Simulation summary

Li2CdSe2 (space group R3m) by r2SCAN+rVV10 -> unit-cell volume (hexagonal axes, Z = 3) 336.3 Å³, volume per atom 22.42 Å³
PtRhCu$_2$ (space group P3m1) by PBE -> unit-cell volume 109.5 Å³, number of formula units Z 2
B2 RuNb (space group Pm$\bar{3}$m) by SevenNet-l3i5 (machine-learned potential) -> unit-cell volume (Z = 1) 32.36 Å³
La3Sc (space group Imm2) by PBEsol -> unit-cell volume (8 atoms) 253.1 Å³
Al$_2$Ag$_2$TeS$_3$ (space group C2) by LDA -> unit-cell volume 353.9 Å³, number of formula units Z 2, volume per atom 22.12 Å³
TiGeSi (space group Cmcm) by r2SCAN -> unit-cell volume (Z = 4) 181.7 Å³
Al5As3Sb2 (space group Imm2) by BEEF-vdW -> unit-cell volume (20 atoms) 525.3 Å³
TlNa$_2$PO$_4$ (space group I$\bar{4}$2m) by r2SCAN -> unit-cell volume (16 atoms) 231.5 Å³, volume per atom 14.47 Å³